Computed values

[r²SCAN with HSE06 band edges] zinc diarsenide (P21/c, monoclinic), substitutional nitrogen impurity at the arsenic site, Wyckoff position 4e (0.07, 0.74, 0.89), at the chemical potential limit most favorable to the defect: defect formation energy at mid-gap = 2.01 eV
[r²SCAN with HSE06 band edges] ZrGe2O6 (C2/c, monoclinic), substitutional fluorine impurity at the oxygen site, Wyckoff site 8f, x = 0.13, y = 0.49, z = 0.95, optimal growth conditions for forming this defect (remark: further charges may be stable): defect formation energy at mid-gap = 0.29 eV
[r²SCAN with HSE06 band edges] Cu2HgIn2S5 (Cm, monoclinic), substitutional lithium impurity at the mercury site, at the allowed chemical potentials that minimize its formation energy: defect formation energy at mid-gap = 0.18 eV
[r²SCAN with HSE06 band edges] BaZr4(PO4)6 (R-3, rhombohedral), substitutional fluorine impurity at the oxygen site, Wyckoff site 18f, x = 0.07, y = 0.22, z = 0.7, optimal growth conditions for forming this defect: defect formation energy at mid-gap = 0.39 eV
[r²SCAN with HSE06 band edges] AcSF (P4/nmm), interstitial H, in the growth that favours it most: defect formation energy at mid-gap = 1.13 eV
[r²SCAN with HSE06 band edges] Hf3TiO8 (I-42m), Cl on O's site, site 8i at 0.22 0.22 0.41, in the growth that favours it most (remark: further charges may be stable): defect formation energy at mid-gap = 0.92 eV
[r²SCAN+rVV10 with HSE06 band edges] BaSc2Te4 (Pnma, orthorhombic), scandium interstitial, at the allowed chemical potentials that minimize its formation energy (remark: further charges may be stable): defect formation energy at mid-gap = 1.16 eV
[r²SCAN+rVV10 with HSE06 band edges] Ag2HgGeTeS3 (Cm, monoclinic), tellurium monovacancy, at the allowed chemical potentials that minimize its formation energy: defect formation energy at mid-gap = 0.99 eV
[r²SCAN with HSE06 band edges] half-Heusler VRuSb (F-43m), Ge on Sb's site, in the growth that favours it most: defect formation energy at mid-gap = 0.70 eV
[r²SCAN with HSE06 band edges] ScInO3 (R-3), O vacancy, in the growth that favours it most (remark: further charges may be stable): defect formation energy at mid-gap = 1.24 eV
[r²SCAN with HSE06 band edges] CaY2O4 (Cmcm, orthorhombic), substitutional magnesium impurity at the yttrium site, at the allowed chemical potentials that minimize its formation energy: defect formation energy at mid-gap = 0.34 eV
[r²SCAN with HSE06 band edges] BaAg2S2 (P-3m1, trigonal), silver interstitial, at the allowed chemical potentials that minimize its formation energy: defect formation energy at mid-gap = 0.55 eV
[r²SCAN with HSE06 band edges] CuMg2GaS4 (I-42m, tetragonal), substitutional cobalt impurity at the magnesium site, at the allowed chemical potentials that minimize its formation energy (remark: further charges may be stable): defect formation energy at mid-gap = -0.08 eV
[r²SCAN with HSE06 band edges] RuTe2 (Pa-3), interstitial H, in the growth that favours it most: defect formation energy at mid-gap = 0.65 eV
[r²SCAN with HSE06 band edges] ditellurium pentoxide (P21, monoclinic), substitutional fluorine impurity at the oxygen site, Wyckoff position 2a at (0.12, 0.35, 0.49), chemical potentials set by the host's decomposition phases: defect formation energy at mid-gap = 0.01 eV
[r²SCAN+rVV10 with HSE06 band edges] β-GeSe2 (P21/c), Ga on Ge's site, site 4e at 0.33 0.69 0.23, in the growth that favours it most: defect formation energy at mid-gap = 0.27 eV
[r²SCAN with HSE06 band edges] La3ONS2 (C2/m, monoclinic), substitutional magnesium impurity at the lanthanum site, 4i, frac. coords. 0.2 0 0.67, growth conditions minimizing the defect's E_form: defect formation energy at mid-gap = 2.15 eV
[r²SCAN with HSE06 band edges] wurtzite ZnO (P63mc), interstitial Na, in the growth that favours it most: defect formation energy at mid-gap = 0.51 eV
[r²SCAN with HSE06 band edges] Ca3HfZr2N6 (C2/m, monoclinic), calcium monovacancy, 2a (0, 0, 0), allowed μ_i giving the lowest defect ΔH_f (remark: further charges may be stable): defect formation energy at mid-gap = 2.77 eV
[r²SCAN with HSE06 band edges] CaCu2S2 (P-3m1), P on S's site, in the growth that favours it most: defect formation energy at mid-gap = 0.91 eV
[r²SCAN+rVV10 with HSE06 band edges] BiIn2GaS6 (P21/m), Pb on Bi's site, in the growth that favours it most (remark: further charges may be stable): defect formation energy at mid-gap = 0.28 eV
[r²SCAN with HSE06 band edges] dicalcium hexaborate (P21/c, monoclinic), boron monovacancy, Wyckoff position 4e (0.2, 0.24, 0.31), at the chemical potential limit most favorable to the defect (remark: further charges may be stable): defect formation energy at mid-gap = 1.88 eV
[r²SCAN with HSE06 band edges] GaAl2N3 (Cc), Al vacancy, site 4a at 0 0.25 0.5, in the growth that favours it most: defect formation energy at mid-gap = 7.43 eV
[r²SCAN with HSE06 band edges] Sr2MgMoO6 (I4/m), Mn on Mg's site, in the growth that favours it most: defect formation energy at mid-gap = -2.40 eV
[r²SCAN+rVV10 with HSE06 band edges] As2Se3 (C2/m), F on Se's site, site 4i at 0.27 0 0.33, in the growth that favours it most: defect formation energy at mid-gap = 0.73 eV
[r²SCAN+rVV10 with HSE06 band edges] zinc-blende cadmium selenide (F-43m, cubic), substitutional nickel impurity at the cadmium site, at the allowed chemical potentials that minimize its formation energy: defect formation energy at mid-gap = 0.66 eV
[r²SCAN with HSE06 band edges] Al4TiO8 (C2/m, monoclinic), aluminum interstitial, at the allowed chemical potentials that minimize its formation energy (remark: further charges may be stable): defect formation energy at mid-gap = -2.25 eV
[r²SCAN with HSE06 band edges] ordered CdSn0.5Ge0.5P2 (I-4, tetragonal), substitutional aluminum impurity at the tin site, at the allowed chemical potentials that minimize its formation energy: defect formation energy at mid-gap = 0.24 eV
[r²SCAN with HSE06 band edges] natrotantite (Na2Ta4O11), substitutional gadolinium impurity at the sodium site, at the allowed chemical potentials that minimize its formation energy (remark: further charges may be stable): defect formation energy at mid-gap = -2.84 eV
[r²SCAN with HSE06 band edges] KNbS2 (P63/mmc, hexagonal), substitutional fluorine impurity at the sulfur site, at the allowed chemical potentials that minimize its formation energy: defect formation energy at mid-gap = 2.45 eV
[r²SCAN with HSE06 band edges] molybdenum dinitride (P63/mmc, hexagonal), interstitial hydrogen, at the allowed chemical potentials that minimize its formation energy: defect formation energy at mid-gap = 3.07 eV
[r²SCAN with HSE06 band edges] strontium yttrium oxide (Fd-3m, cubic), strontium-on-yttrium antisite, at the allowed chemical potentials that minimize its formation energy (remark: further charges may be stable): defect formation energy at mid-gap = 0.01 eV